With r2SCAN, we obtain for AgAl(SeO3)2 (Pna21) an energy above hull of 0.0 meV/atom, a cohesive energy of 4.23 eV/atom and a density of 4.86 g/cm³. With r²SCAN+rVV10, we obtain for C6H10NO5P (P-1) a formation energy of -0.70 eV per atom. Calculations on C20H22N4O6S2 (P-1) with r²SCAN+rVV10 yield an elastic constant (C44) of 2.8 GPa, an elastic constant (C55) of 4.7 GPa, an elastic constant (C66) of 11.6 GPa, an elastic constant (C14) of 1.9 GPa, an elastic constant (C15) of 5.7 GPa and an elastic constant (C16) of 11.8 GPa. With r²SCAN+rVV10, we obtain for Sr2Ag2SbP (P-6m2) a mean on site force constant (Sr) of 61 N/m, a mean on site force constant (Ag) of 72 N/m, a mean on site force constant (Sb) of 133 N/m and a mean on site force constant (P) of 68 N/m. Calculations on GeSnSTe (P4/mmm) with r2SCAN yield a lattice constant a of 4.248 Å, a lattice constant c of 5.835 Å, a density of 5.535 g/cm³, a mean distance to the nearest neighbour of 2.918 Å, a shortest distance from Sn to its first shell of neighbours of 2.918 Å and a longest distance from Sn to its first shell of neighbours of 3.004 Å. Calculations on NaVSi2O6 (C2/c) with BEEF-vdW (remark: in its own antiferromagnetic order) yield a net magnetic moment of 0.00 μB per atom. With HSE06, we obtain for TiNbRh6Pb4 (Cmmm) a volume of 17.3 Å³ per atom. Calculations on LaCoRuGa2 (I-4m2) with r2SCAN yield a mean Bader basin volume (La) of 21.4 Å³, a mean Bader basin volume (Co) of 15.6 Å³, a mean Bader basin volume (Ru) of 20.4 Å³ and a mean Bader basin volume (Ga) of 16.7 Å³. Calculations on Cu2HgSiSeS3 (Cm) with r2SCAN yield a shear modulus of 28.9 GPa, a Young's modulus of 76.9 GPa, a Poisson ratio of 0.33, a density of 5.51 g/cm³, a hydrostatic bulk modulus of 76.0 GPa and a universal anisotropy index of 0.84. With r²SCAN+rVV10, we obtain for PdSnSe4 (C2/m) a formation energy of -0.39 eV per atom. Calculations on BaWS4 (P21/c) with r²SCAN+rVV10 yield a mean Bader basin volume (Ba) of 26.7 Å³, a mean Bader basin volume (W) of 15.2 Å³ and a mean Bader basin volume (S) of 31.7 Å³. With r²SCAN with HSE06 band edges, we obtain for a P-site vacancy in MgBeSi2P4 (I-4) (in the growth that favours it most) (remark: further charges may be stable) a formation energy with Fermi level in mid gap of 2.10 eV. Calculations on MgTiCu2 (P4/mmm) with r2SCAN yield an electrons per atom (filled shells, Ti 3d) of 3.1, a band centre from the Fermi level (filled shells, Ti 3d) of -1.83 eV, an electrons per atom (filled shells, Cu 3d) of 9.7 and a band centre from the Fermi level (filled shells, Cu 3d) of -3.43 eV. With r2SCAN, we obtain for Y2Ir3PtAl4 (P-4m2) a shear modulus of 44.5 GPa, a Young's modulus of 121 GPa, a Poisson ratio of 0.37, a density of 9.84 g/cm³, a hydrostatic bulk modulus of 151 GPa and a universal anisotropy index of 0.13. Calculations on KPaO2Se (P4mm) with r2SCAN yield a calculated band gap of 1.96 eV. Calculations on Ca3RuN3 (P63/m) with r2SCAN yield a resistivity times mean free path along worst axis of 358 ×10⁻¹⁶ Ω m². Calculations on BaSr2O3 (P-3m1) with r2SCAN yield a percent change of axes for 1 percent of volume (a) of 0.35 and a percent change of axes for 1 percent of volume (c) of 0.31. Calculations on K3WF7 (Cm) with r²SCAN+U shifted to the HSE06 gap yield a refractive index at long wavelengths of 1.48, an electronic permittivity of 2.19, a refractive index at 589 nm of 1.49, a birefringence at long wavelengths of 0.020, a birefringence at 589 nm of 0.022 and a Abbe number of 66. Calculations on V3Fe (Pm-3n) with r2SCAN (remark: With all its spins parallel, the crystal lies 24 meV per spin above this order in r2SCAN, which is far more than in the model. So its spins don't follow the model, and none of these values can be relied on) yield a mean field temperature of 210 K and a magnon bandwidth of 95 meV. Calculations on Rb2CuAuC4 (Pmmm) (at 1.5 GPa) with Hartree-Fock+SOC yield a volume of 27.4 Å³ per atom. With PBEsol, we obtain for a neutral In self-interstitial in In3N2P (P1) (24-atom cell, from the pure elements) (remark: doubtful: it includes the strain energy of another functional's geometry) a formation energy of 3.35 eV. With HSE06, we obtain for YCuSn (P4/nmm) a lowest optical phonon at the zone centre (negative if imaginary) of 75.56 cm⁻¹. Calculations on the SrBi2O6 (10-10) surface (P-31m) (half a plane of SrO2 termination above Bi, from the bulk band edges) with r2SCAN yield a surface ionization energy of 6.83 eV. Calculations on GaSn2Bi (P4/mmm) with r²SCAN+rVV10 yield an interband ε2 (3 eV) of 14 and an interband ε2 (5 eV) of 1.9. Calculations on Bi3SeBr7 (P3m1) with r²SCAN+rVV10 yield a formation energy of -0.76 eV per atom. With the bands' velocities (r²SCAN, with PBEsol's spin-orbit correction), we obtain for Sc5Sb4S (I4/mmm) a plasma energy in r2SCAN of 2.63 eV. With r2SCAN, we obtain for ScHfPt (Pnma) an interband ε2 (0.5 eV) of 34, an interband ε2 (0.75 eV) of 22, an interband ε2 (1 eV) of 22, an interband ε2 (1.25 eV) of 21, an interband ε2 (1.5 eV) of 20 and an interband ε2 (2 eV) of 17. With r²SCAN+rVV10, we obtain for Ag2MgSiSe4 (Pc) a density of 4.90 g/cm³, an energy above competing phases of 30 meV/atom and a cohesive energy of 3.57 eV/atom. With HSE06, we obtain for C2H10AlB5N2O10 (Pc) a calculated band gap of 7.20 eV. Calculations on C10H8Br2CdN2 (C2/c) with r²SCAN+rVV10 yield a hole mass (at 2° from c) of 2.4 m_e, a hole mass (along b) of 17 m_e and a hole mass (at 2° from the normal to the bc plane) of 33 m_e. With r²SCAN+U, we obtain for Ba7Fe(BO3)6 (R-3) (at 300 K) a frequency below which heat is carried in 100 nm grains (50%) of 40 cm-1 and a frequency below which heat is carried in 100 nm grains (90%) of 92 cm-1. With r2SCAN, we obtain for Sr4Ga2Al3Ge18 (P23) a density of 5.02 g/cm³, an energy above competing phases of 63 meV/atom, a cohesive energy of 3.71 eV/atom and a states at Fermi level of 0.34 per eV per atom.